Simulation summary

compound, symmetry, theory, remark, result
AlCo7, Fm-3m, PBEsol+SOC, -, net moment 9.59 μB/formula unit
NiCoW2Si2, Ama2, r²SCAN, -, magnetic moment per formula unit 0.85 μB
iron palladium (FePd), R-3m, PBE, -, magnetic moment 3.19 μB/formula unit
Re4Ti4H, P4/mmm, r²SCAN, -, total magnetic moment 0.00 μB per formula unit
V2Se5, P21/m, BEEF-vdW, another spin order may be lower, total moment μ_tot 1.25 μB per formula unit
VCsI3, P63/mmc, RPBE, other calculations of this phase find no net moment, magnetic moment 3.0 μB per formula unit
EuCdZn6Ni8C32N32, I-4, r²SCAN, the magnetic order is undecided, total magnetic moment 7.00 μB per formula unit
CuMg2Ba, Cmcm, r²SCAN, -, magnetic moment 0.00 μB/formula unit
Sn3CoSr, I4mm, r²SCAN, -, M_tot per f.u. 0.00 μB
gamma-nickel orthosilicate, -, r2SCAN+rVV10, in its own antiferromagnetic order, total magnetic moment per formula unit 0.00 μB
Eu2LiH4, I4/mmm, r²SCAN, -, magnetic moment per formula unit 15.00 μB
UPaBaO6, P4/nmm, r2SCAN+U, the magnetic order is undecided, total spin moment per formula unit 0.00 μB
AuFeV2, P4/mmm, PBE, another spin order may be lower, total moment μ_tot 0.55 μB per formula unit
CuCdO2, Pmc21, PBE, another spin order may be lower, total magnetic moment per formula unit 1.00 μB
InCo5Sr, R-3m, PBE, another spin order may be lower, magnetic moment 7.24 μB/formula unit
ZnGeSe3, P2221, r2SCAN+rVV10, -, magnetic moment 0.00 μB/formula unit